Computed values

Calculations on MnH₃N in Pma2, No. 28 with r2SCAN+rVV10 yield a cell volume of 91.10 Å³ and a number of atoms in the cell of 10.

With DFT (PBEsol), we obtain for Rb2Cd2F4BrCl in I4mm a cell volume (20 atoms) of 466.8 Å³.